First-principles data

Formula; Symmetry; Functional; Result
skutterudite RhP₃; -; DFT-r2SCAN; "mean Bader charge (Rh) 0.02 e; mean Bader charge (P) -0.01 e"
Zr3ON; R-3; DFT-r2SCAN; "mean Bader charge (Zr) 1.13 e; mean Bader charge (O) -1.49 e; mean Bader charge (N) -1.91 e"
rhombohedral Np₃MnK₄Te₈; R3̄m, rhombohedral; r²SCAN+rVV10; "mean Bader charge (K) 0.79 e; mean Bader charge (Mn) 1.07 e; mean Bader charge (Np) 1.68 e; mean Bader charge (Te) -1.16 e"
HfZnAl4; Cmmm; DFT-r2SCAN; "mean Bader charge (Hf) 0.86 e; mean Bader charge (Zn) -0.64 e; mean Bader charge (Al) -0.05 e"
tetragonal Cu₃PtLa₂As₄; P4̄m2, tetragonal; DFT-r2SCAN; "mean Bader charge (La) 1.63 e; mean Bader charge (Pt) -0.82 e; mean Bader charge (Cu) 0.07 e; mean Bader charge (As) -0.66 e"
pseudowollastonite-type BaGeO₃; -; DFT-r2SCAN; "mean Bader charge (Ba) 1.65 e; mean Bader charge (Ge) 2.41 e; mean Bader charge (O) -1.36 e"
monoclinic CeTl₃Se₃; P2₁/m, monoclinic; r²SCAN+rVV10; "mean Bader charge (Tl) 0.48 e; mean Bader charge (Ce) 1.78 e; mean Bader charge (Se) -1.07 e"
rhombohedral ZnAg₆F₁₂; R3̄, rhombohedral; DFT-r2SCAN; "mean Bader charge (Ag) 1.13 e; mean Bader charge (Zn) 1.55 e; mean Bader charge (F) -0.69 e"
hexagonal ScAuO₂; P6₃/mmc, hexagonal; DFT-r2SCAN; "mean Bader charge (Au) 0.42 e; mean Bader charge (Sc) 2.10 e; mean Bader charge (O) -1.26 e"
Co; Im-3m; DFT-r2SCAN; mean Bader charge (Co) 0.00 e
tetragonal SnMgO₃; I4/mcm, tetragonal; DFT-r2SCAN; "mean Bader charge (Mg) 1.78 e; mean Bader charge (Sn) 2.63 e; mean Bader charge (O) -1.47 e"
triclinic NbTeO₅; P1, triclinic; DFT-r2SCAN; "mean Bader charge (Nb) 2.88 e; mean Bader charge (Te) 3.04 e; mean Bader charge (O) -1.18 e"
orthorhombic Bi₂GaLa₅; Pbam, orthorhombic; r²SCAN+rVV10; "mean Bader charge (La) 1.08 e; mean Bader charge (Ga) -1.89 e; mean Bader charge (Bi) -1.76 e"
tetragonal In₃Zn₅Ba₂; P4̄m2, tetragonal; DFT-r2SCAN; "mean Bader charge (Ba) 1.22 e; mean Bader charge (Zn) -0.28 e; mean Bader charge (In) -0.35 e"
RbCaHgBr5; C2/c; r²SCAN+rVV10; "mean Bader charge (Rb) 0.86 e; mean Bader charge (Ca) 1.57 e; mean Bader charge (Hg) 0.72 e; mean Bader charge (Br) -0.63 e"
orthorhombic Al₂Ga₃Mg; Cmmm, orthorhombic; DFT-r2SCAN; "mean Bader charge (Mg) 1.57 e; mean Bader charge (Ga) -0.79 e; mean Bader charge (Al) 0.41 e"